First-principles data

tetragonal CaNi2O4 (I4_1/a)
functional: PET-OMat-S (machine-learned potential)
unit-cell volume (28 atoms): 327.9 Å³